At the r²SCAN+rVV10 level, orthorhombic Cd₂SbI (Pna2₁) shows a unit-cell volume (16 atoms) of 591.4 Å³ and a volume per atom of 36.96 Å³.
According to DFT-LDA, monoclinic CdHg₂S₃ (Cc) has a volume of the conventional unit cell (Z = 4) of 585.2 Å³ and a volume per atom of 24.38 Å³.
According to r2SCAN meta-GGA, orthorhombic HfSb (Cmcm) has a unit cell volume (Z = 12) of 550.3 Å³ and a volume per atom of 22.93 Å³.
At the DFT (PBEsol) level, hexagonal Au (P6/mmm) shows a conventional cell volume (1 atom) of 18.59 Å³.